Computed values

[r²SCAN] lanthanum nickel zinc germanide (La₂NiZnGe₄) [Amm2, no. 38]: ΔE_hull = 0.0 meV/atom, crystal binding energy relative to isolated atoms = 4.41 eV per atom, electronic density of states at the Fermi level N(E_F) = 0.29 per eV per atom, γ_bare = 5.44 mJ/(mol K²), crystal density = 7.09 g cm⁻³
[r²SCAN+rVV10] La3MgO [Pm-3m]: ΔE_hull = 0.0 meV/atom, crystal binding energy relative to isolated atoms = 4.80 eV per atom, electronic density of states at the Fermi level N(E_F) = 0.70 per eV per atom, γ_bare = 8.25 mJ/(mol K²), crystal density = 5.72 g cm⁻³
[r²SCAN] Ba4BiIr3O12 [C2/m]: ΔE_hull = 1 meV/atom, crystal binding energy relative to isolated atoms = 5.17 eV per atom, electronic density of states at the Fermi level N(E_F) = 0.21 per eV per atom, γ_bare = 10.0 mJ/(mol K²), crystal density = 8.43 g cm⁻³, E_form (SOC) = -1.866 eV per atom
[r²SCAN] intermetallic LaMgPt₂Ga₂ [P-3m1, no. 164]: ΔE_hull = 0.0 meV/atom, crystal binding energy relative to isolated atoms = 4.76 eV per atom, electronic density of states at the Fermi level N(E_F) = 0.58 per eV per atom, γ_bare = 8.16 mJ/(mol K²), crystal density = 9.77 g cm⁻³, E_form (SOC) = -0.967 eV per atom
[r²SCAN] intermetallic FePdPt₂ [R3m, no. 160]: ΔE_hull = 70 meV/atom, crystal binding energy relative to isolated atoms = 5.22 eV per atom, electronic density of states at the Fermi level N(E_F) = 0.78 per eV per atom, γ_bare = 7.36 mJ/(mol K²), crystal density = 15.71 g cm⁻³, E_form (SOC) = -0.181 eV per atom
[r²SCAN] intermetallic CaYRhPd [F-43m, no. 216]: ΔE_hull = 75 meV/atom, crystal binding energy relative to isolated atoms = 4.63 eV per atom, electronic density of states at the Fermi level N(E_F) = 0.32 per eV per atom, γ_bare = 3.04 mJ/(mol K²), crystal density = 6.87 g cm⁻³
[r²SCAN+U] yttrium iron chromium oxide (Y₂FeCrO₆) [P2₁/c, no. 14]: S_vib(50 K) = 7 J/(mol K), S_vib(100 K) = 37 J/(mol K), S_vib(200 K) = 113 J/(mol K), S_vib(298 K) = 182 J/(mol K), S_vib(600 K) = 333 J/(mol K), S_vib(1000 K) = 455 J/(mol K)
[r²SCAN] yttrium scandium copper germanide (YSc₂Cu₄Ge₄) [Immm, no. 71]: ΔE_hull = 0.0 meV/atom, crystal binding energy relative to isolated atoms = 4.58 eV per atom, electronic density of states at the Fermi level N(E_F) = 0.19 per eV per atom, γ_bare = 5.0 mJ/(mol K²), crystal density = 6.70 g cm⁻³
[r²SCAN+rVV10] Ca2PuN2 [R-3m]: ΔE_hull = 13 meV/atom, crystal binding energy relative to isolated atoms = 4.74 eV per atom, electronic density of states at the Fermi level N(E_F) = 0.38 per eV per atom, γ_bare = 4.45 mJ/(mol K²), crystal density = 5.97 g cm⁻³, E_form (SOC) = -1.217 eV per atom
[PET-MAD, harmonic, at constant volume, on a structure that the potential relaxed and DFT didn't] copper zinc germanide (Cu₂ZnGe₂) [P3m1, no. 156]: MLIP harmonic C_V(298 K) = 117.5 J/(mol K)
[PBEsol+DMFT] strontium copper oxide (SrCu₃O₄) [Cmmm, no. 65], -1.5% uniaxial strain along [010], other dimensions held: electronic heat capacity coefficient = 24.832 mJ/(mol K²)
[PBEsol+DMFT] intermetallic Cu₅Co₇ [P3m1, no. 156]: electronic heat capacity coefficient = 148.2 mJ/(mol K²)
[PBEsol+DMFT] intermetallic Ti₂AgZnGa₂ [P-6m2, no. 187], at 12 GPa: electronic heat capacity coefficient = 12.198 mJ/(mol K²)
[r²SCAN+rVV10] hafnium vanadium selenide (HfVSe₄) [P2/m, no. 10]: ΔE_hull = 62 meV/atom, crystal binding energy relative to isolated atoms = 4.88 eV per atom, electronic density of states at the Fermi level N(E_F) = 0.24 per eV per atom, γ_bare = 3.48 mJ/(mol K²), crystal density = 6.41 g cm⁻³, E_form (SOC) = -1.143 eV per atom
[r²SCAN] intermetallic MgHfIrPt [I-4m2, no. 119]: ΔE_hull = 23 meV/atom, crystal binding energy relative to isolated atoms = 6.18 eV per atom, electronic density of states at the Fermi level N(E_F) = 0.23 per eV per atom, γ_bare = 2.16 mJ/(mol K²), crystal density = 14.97 g cm⁻³, E_form (SOC) = -0.949 eV per atom
[PBEsol+DMFT] iron aluminum silicide (Fe₂AlSi) [P4/mmm, no. 123], (110) face, 3.9 Å film: electronic heat capacity coefficient = 62.08 mJ/(mol K²)